## high-temperature germanium(IV) selenide, (001) face
HSE06, as a correction to r2SCAN+rVV10 results
HSE06 ionization potential of the most stable surface: 6.18 eV
surface electron affinity (EA) from the HSE06 hybrid functional: 3.76 eV